Computed values

Formula; Space group; Functional; Remark; Net moment per formula unit [μB]
As₁₂Ga₁₅LuP₄; R3m; r2SCANh; -; 0.00
lanthanum cobalt indium boride (LaCo₂In₂B); P4/mmm; optB88-vdW; another spin order may be lower; 1.30